First-principles data

compound, symmetry, method, result
tetragonal Sc3Ni2Ga, "P4/mmm, No. 123", r2SCAN meta-GGA, superconducting gap Δ 0.050 meV; London penetration depth λ_L 48 nm; superconducting coherence length 1500 nm; electronic heat capacity coefficient renormalised by electron-phonon coupling 12 mJ/(K² mol of formula units); total DOS at the Fermi level (both spins) 0.60 per eV per atom; unscreened plasma energy ħω_pl 5.0 eV
Ba4PtGa3, Pmm2, r2SCAN meta-GGA, superconducting gap Δ 0.86 meV; superconducting gap spread 27 %; London penetration depth λ_L 120 nm; superconducting coherence length 32 nm; electronic heat capacity coefficient renormalised by electron-phonon coupling 38 mJ/(K² mol of formula units); total DOS at the Fermi level (both spins) 0.97 per eV per atom
IrAuSn2, P-3m1, PBEsol + SOC, superconducting gap Δ 0.076 meV; London penetration depth λ_L 39 nm; superconducting coherence length 1600 nm; electronic heat capacity coefficient renormalised by electron-phonon coupling 5.7 mJ/(K² mol of formula units); total DOS at the Fermi level (both spins) 0.41 per eV per atom; unscreened plasma energy ħω_pl 6.2 eV
A15 Zr3Au, -, r2SCAN meta-GGA, superconducting gap Δ 0.51 meV; superconducting gap spread 36 %; London penetration depth λ_L 68 nm; superconducting coherence length 84 nm; electronic heat capacity coefficient renormalised by electron-phonon coupling 15 mJ/(K² mol of formula units); total DOS at the Fermi level (both spins) 0.96 per eV per atom
trigonal HfZr2N3, "P-3m1, No. 164", PBEsol + SOC, superconducting gap Δ 1.2 meV; superconducting gap spread 40 %; London penetration depth λ_L 31 nm; superconducting coherence length 110 nm; electronic heat capacity coefficient renormalised by electron-phonon coupling 7.5 mJ/(K² mol of formula units); total DOS at the Fermi level (both spins) 0.32 per eV per atom
ZrNbC2, R-3m, r2SCAN meta-GGA, superconducting gap Δ 1.0 meV; superconducting gap spread 32 %; London penetration depth λ_L 44 nm; superconducting coherence length 88 nm; electronic heat capacity coefficient renormalised by electron-phonon coupling 4.7 mJ/(K² mol of formula units); total DOS at the Fermi level (both spins) 0.30 per eV per atom
fluorite-type PtAl2, Fm-3m, PBEsol + SOC, superconducting gap Δ 0.041 meV; London penetration depth λ_L 31 nm; superconducting coherence length 3500 nm; electronic heat capacity coefficient renormalised by electron-phonon coupling 3.9 mJ/(K² mol of formula units); total DOS at the Fermi level (both spins) 0.40 per eV per atom; unscreened plasma energy ħω_pl 7.5 eV